Simulation summary

formula	symmetry	theory	remark	result
cubic BaTiO₃	Pm3̄m, No. 221	DFT-LDA	-	unit-cell volume 61.82 Å³; number of formula units Z 1; volume per atom 12.36 Å³
zinc-blende BeO	-	DFT (PBEsol)	-	unit-cell volume (8 atoms) 55.02 Å³; volume per atom 6.877 Å³
hexagonal Y₃O	P6₃22, No. 182	optPBE-vdW	-	unit-cell volume 187.0 Å³; number of formula units Z 2
Cs2Hg3S4	Ibam	SCAN	-	unit-cell volume 1076 Å³; number of atoms in the cell 36
fluorite HfH₂	-	DFT (PBEsol)	-	unit-cell volume 102.0 Å³; number of atoms in the cell 12
trigonal In₄Ga₂P₅As	P3m1, No. 156	DFT (PBEsol)	-	unit-cell volume 288.7 Å³; number of formula units Z 1
HgCdSi2As4	P2221	r2SCAN meta-GGA	-	unit-cell volume 383.7 Å³; number of formula units Z 2
tetragonal ordered PdIn₀.₅Al₀.₅	P4/mmm, No. 123	r2SCAN meta-GGA	-	unit-cell volume (4 atoms) 63.32 Å³
tetragonal ordered In₀.₅Ga₀.₅Sb	P4/mmm, No. 123	MACE-MPA-0 (machine-learned potential)	-	unit-cell volume (4 atoms) 105.9 Å³
zinc-blende CdS	F4̄3m, No. 216	CHGNet 0.3.0 (machine-learned potential)	-	unit-cell volume 209.6 Å³; number of atoms in the cell 8
orthorhombic SiC	I2₁2₁2₁, No. 24	HSE06 hybrid DFT	-	unit-cell volume (16 atoms) 173.5 Å³
orthorhombic Nb₆AlGaC₂	Amm2, No. 38	PET-OMat-S (machine-learned potential)	-	unit-cell volume 303.6 Å³; number of formula units Z 2
rhombohedral Cr₂(SO₄)₃	R3̄, No. 148	r²SCAN+U	-	unit-cell volume (hexagonal axes, Z = 6) 1268 Å³; volume per atom 12.43 Å³
tetragonal YTaO₄	P4̄m2, No. 115	DFT (PBE)	-	unit-cell volume (6 atoms) 70.09 Å³; volume per atom 11.68 Å³
trigonal BaCuTeO₆	P312, No. 149	DFT (PBEsol)	-	unit-cell volume (Z = 1) 131.3 Å³
rhombohedral ordered Sn₀.₅Ge₀.₅P₀.₅As₀.₅	R3m, No. 160	r²SCAN+SOC	-	unit-cell volume (hexagonal axes) 299.6 Å³; number of atoms in the cell 12; volume per atom 24.97 Å³
tetragonal Au₂ZnGeTe₄	I4̄, No. 82	r2SCAN meta-GGA	-	unit-cell volume 478.5 Å³; number of formula units Z 2
monoclinic LaCuO₂	C2/m, No. 12	DFT (PBEsol)	doubtful: it relaxed to a cell whose proportions differ from the given one's by over 8%	unit-cell volume (Z = 2) 141.8 Å³
rhombohedral Ra₂CeOsO₆	R3̄m, No. 166	r2SCAN meta-GGA	-	unit-cell volume (hexagonal axes) 1472 Å³; number of atoms in the cell 90; volume per atom 16.36 Å³
trigonal KSc₁₈B₃₀Sb₆	P3̄1m, No. 162	r2SCAN meta-GGA	-	unit-cell volume 746.4 Å³; number of formula units Z 1
tetragonal RuPt	P4/mmm, No. 123	DFT (PBEsol)	-	unit-cell volume 28.27 Å³; number of atoms in the cell 2
monoclinic SrLa₂SnO₆	P2₁/c, No. 14	MACE-MPA-0 (machine-learned potential)	-	unit-cell volume 323.4 Å³; number of formula units Z 2
orthorhombic CuCOBr	Pmn2₁, No. 31	r²SCAN+D3(BJ)	-	unit-cell volume 156.3 Å³; number of atoms in the cell 8
tetragonal La₅RhSb₄	P4/nmm, No. 129	r²SCAN+rVV10	-	unit-cell volume 662.0 Å³; number of formula units Z 2
orthorhombic InAuAl₂P₄	Pmm2, No. 25	GFN1-xTB (tight binding)	-	unit-cell volume 180.7 Å³; number of formula units Z 1
Ac2Ge2O7	P21/c	r2SCAN meta-GGA	-	unit-cell volume (Z = 4) 719.0 Å³; volume per atom 16.34 Å³
monazite-type CaSO₄	P2₁/c, No. 14	r²SCAN+rVV10	-	unit-cell volume (Z = 4) 302.2 Å³; volume per atom 12.59 Å³
tetragonal CsLiMgS₂	I4̄m2, No. 119	r2SCAN meta-GGA	-	unit-cell volume 249.0 Å³; number of formula units Z 2
SrBPF10	P-62m	DFT (PBEsol)	-	unit-cell volume 526.4 Å³; number of formula units Z 3
tetragonal LiInTa₂N₄	I4̄m2, No. 119	DFT (PBEsol)	-	unit-cell volume (Z = 2) 168.8 Å³
MgCdZn2S4	P-42m	mBEEF	-	unit-cell volume 174.8 Å³; number of formula units Z 1
hexagonal Na₃Bi	P6₃/mmc, No. 194	PET-OMat-S (machine-learned potential)	-	unit-cell volume (8 atoms) 255.3 Å³